DFT results

When BaAu2Ga6 in P4/mmm is calculated with r²SCAN, the ρλ along the worst axis is 27.8 ×10⁻¹⁶ Ω m². We ran r²SCAN on Mg5Al in P1 and found that its ρλ along the worst axis is 12.3 ×10⁻¹⁶ Ω m².